rock-salt SnTe was studied in r2SCAN+rVV10, where its volume of the conventional unit cell (8 atoms) equals 253.4 Å³.
Ir4Si5 in P21/m was studied in DFT (r2SCAN), where its volume of the conventional unit cell (Z = 2) equals 260.8 Å³ and its volume per atom equals 14.49 Å³.
Within DFT-PBEsol, Rb2Fe3IrAs4 in C222 (remark: doubtful) is found to have a volume of the conventional unit cell (20 atoms) of 411.0 Å³.
Within DFT (r2SCAN), CoRh2 in Pnma is found to have a volume of the conventional unit cell (Z = 4) of 156.6 Å³.
Within DFT (r2SCAN), R8 Ge in R-3 is found to have a volume of the conventional unit cell (hexagonal axes) of 500.7 Å³, a number of atoms in the cell of 24 and a volume per atom of 20.86 Å³.
Within DFT (r2SCAN), BaMg2O3 in C2/m is found to have a volume of the conventional unit cell (Z = 4) of 377.0 Å³ and a volume per atom of 15.71 Å³.
CaPbSe2 in P4/mmm was studied in WC, where its volume of the conventional unit cell equals 109.7 Å³ and its number of atoms in the cell equals 4.
Within SevenNet-0 (machine-learned potential), Ni5Au3 in I4/mmm is found to have a volume of the conventional unit cell of 219.3 Å³ and a number of atoms in the cell of 16.
A15 V3Ge in Pm-3n was studied in RPBE, where its volume of the conventional unit cell equals 110.5 Å³ and its number of formula units Z equals 2.
Within r2SCAN+rVV10, Li2TeCl6 in P-31m is found to have a volume of the conventional unit cell of 206.8 Å³ and a number of formula units Z of 1.
Y2TaCo2 in Immm was studied in PET-OMat-S (machine-learned potential), where its volume of the conventional unit cell (10 atoms) equals 194.3 Å³.
Ta3As in I-4 was studied in DFT-PBEsol, where its volume of the conventional unit cell (32 atoms) equals 539.0 Å³ and its volume per atom equals 16.84 Å³.
BN in F-43m was studied in PBEsol+D3, where its volume of the conventional unit cell (Z = 4) equals 47.19 Å³.
Hf4Os3Ir2Sb4 in P-43m was studied in DFT-PBE, where its volume of the conventional unit cell (Z = 1) equals 260.7 Å³.
Li6Au3Tl in P21/m was studied in DFT (r2SCAN), where its volume of the conventional unit cell (20 atoms) equals 324.0 Å³ and its volume per atom equals 16.20 Å³.
ordered BaSn0.75Ge2.25 in Cm was studied in DFT (r2SCAN), where its volume of the conventional unit cell (32 atoms) equals 852.9 Å³ and its volume per atom equals 26.65 Å³.
Within DFT (r2SCAN), PuPd2Si2 in I4/mmm is found to have a volume of the conventional unit cell of 172.6 Å³, a number of formula units Z of 2 and a volume per atom of 17.26 Å³.
Ga2O3 in P-3m1 was studied in DFT-PBE (remark: doubtful: it relaxed to a cell whose proportions differ from the given one's by over 8%), where its volume of the conventional unit cell equals 59.21 Å³ and its number of formula units Z equals 1.
Within r2SCAN+rVV10, tetragonal TlInSe2 in I4/mcm is found to have a volume of the conventional unit cell of 445.6 Å³ and a number of formula units Z of 4.
Rb2K2MgBi2 in R-3m was studied in MACE-MPA-0 (machine-learned potential), where its volume of the conventional unit cell (hexagonal axes) equals 1062 Å³ and its number of formula units Z equals 3.
Within DFT (r2SCAN), Fe3AuNi8 in Pmmm is found to have a volume of the conventional unit cell (12 atoms) of 137.5 Å³.
Pb3Zn3S2Se4 in Cm was studied in SevenNet-l3i5 (machine-learned potential), where its volume of the conventional unit cell (Z = 2) equals 705.5 Å³.
Within r2SCAN+rVV10, LiLuTe2 in I41/amd is found to have a volume of the conventional unit cell (16 atoms) of 441.4 Å³.
Fe4Co3PtB4 in Amm2 was studied in PET-OMat-S (machine-learned potential), where its volume of the conventional unit cell equals 224.8 Å³ and its number of atoms in the cell equals 24.
ordered Cs0.5Rb0.5CoO3 in Pmc21 was studied in DFT (r2SCAN), where its volume of the conventional unit cell (20 atoms) equals 355.2 Å³ and its volume per atom equals 17.76 Å³.
Within DFT-PBEsol, HfCuF6 in P-3 is found to have a volume of the conventional unit cell of 332.2 Å³ and a number of formula units Z of 3.
La2RhZnC in P4/mmm was studied in r2SCAN+D3(BJ)+SOC, where its volume of the conventional unit cell (5 atoms) equals 109.5 Å³.
Within DFT (r2SCAN), Cr3GaN in P-4m2 is found to have a volume of the conventional unit cell (5 atoms) of 62.70 Å³.
Ag2SO2 in Fdd2 was studied in vdW-DF2 (remark: doubtful: it relaxed to a cell whose proportions differ from the given one's by over 8%), where its volume of the conventional unit cell equals 659.9 Å³ and its number of formula units Z equals 8.
Within DFT (r2SCAN), Ag3Ge5As4P2 in I-42m is found to have a volume of the conventional unit cell of 1193 Å³ and a number of formula units Z of 4.
RbCr(CO3)2 in R-3 was studied in DFT (r2SCAN), where its volume of the conventional unit cell (hexagonal axes) equals 383.4 Å³ and its number of formula units Z equals 3.
HfZrNiP in P21/m was studied in DFT (r2SCAN), where its volume of the conventional unit cell equals 131.0 Å³ and its number of formula units Z equals 2.